Simulation summary

Ga2Al2AsP3 (space group Fmm2, No. 42)
functional: GGA-PBE
cell volume V: 688.7 Å³
number of atoms in the cell: 32
volume per atom: 21.52 Å³

CaMn2F6 (space group P-31m, No. 162)
functional: r²SCAN
unit-cell volume: 125.0 Å³
number of atoms in the cell: 9

MnPt5 (space group C2/m)
functional: r²SCAN
unit-cell volume (Z = 2): 181.6 Å³

Mg2Co2CuO5 (space group Amm2)
functional: r²SCAN
volume of the unit cell: 203.0 Å³
number of formula units Z: 2

Ni2Zn5 (space group P4/mbm, No. 127)
functional: r²SCAN
unit cell volume (14 atoms): 183.7 Å³
volume per atom: 13.12 Å³

PbTaNO2 (space group Imma, No. 74)
functional: SevenNet-0 (machine-learned potential)
unit cell volume: 273.8 Å³
number of atoms in the cell: 20

spinel cobalt rhodium oxide
functional: LDA
volume of the conventional unit cell (Z = 8): 582.3 Å³

Nb2CrMn3Ir6 (space group C2/m, No. 12)
functional: GGA-PBEsol
remark: doubtful
unit cell volume (24 atoms): 329.1 Å³